DFT results

formula, space group, theory, magnetic moment per atom [Bohr magnetons per atom]
FeRuV6, Cmmm, DFT-r2SCAN, 0.04
RhCoAl2, Pm-3m, DFT-r2SCAN, 0.08
Cs4Pa3Se12U, Im-3m, r²SCAN+rVV10, 0.00
Co6NbV, R3m, DFT-r2SCAN, 0.51